Simulation summary

At the r2SCAN level, SiO2/HfO2 (amorphous, dipole layer: Ac oxide) (remark: a learned potential made the glass) shows an added stack thickness Δt of 3.35 Å and an energy difference ΔE per cation relative to the parent oxide crystal of -0.646 eV.